Simulation summary

crystal & symmetry & theory & electronic density of states near the Fermi level (within about 0.4 eV) [states/eV per atom] \\
\hline
trigonal VHfMoC$_3$ & P-3m1, #164 & DFT-r2SCAN & 0.417 \\